First-principles data

orthorhombic ZnCdAs4 in F222 was studied in r2SCAN, where its net magnetic moment equals 0.00 μB/formula unit.
Within vdW-DF2, AlB2-type chromium diboride (remark: in its own antiferromagnetic order) is found to have a net magnetic moment of 0.00 μB/formula unit.
monoclinic CuCo3P4O16 in Pm was studied in r2SCAN, where its net magnetic moment equals 0.00 μB/formula unit.
Within r2SCAN, Na2Au2Sn in Fdd2 is found to have a net magnetic moment of 0.00 μB/formula unit.
Within optB88-vdW, MnPSe3 in R-3 (remark: in its own antiferromagnetic order) is found to have a net magnetic moment of 0.00 μB/formula unit.
trigonal CdErNaF6 in P3 was studied in r2SCAN (remark: 4f moments left out), where its net magnetic moment equals 0.00 μB/formula unit.
Within PBE, Ti2TaWCo8 in P3m1 (remark: another spin order may be lower) is found to have a net magnetic moment of 4.22 μB/formula unit.
Within r2SCAN+U, monoclinic InNiSr3O6 in C2/c is found to have a net magnetic moment of 1.00 μB/formula unit.